Simulation summary

Crystal & Theory & Fröhlich polaron coupling constant α$_h$ of valence-band holes & Average energy of the polar LO modes [meV] & Clamped-ion dielectric constant ε$_∞$ for polaron modeling & Static dielectric constant used in the polaron calculation \\
\hline
π-erbium borate & r2SCAN & 6.36 & 71 & 3.33 & 11.6 \\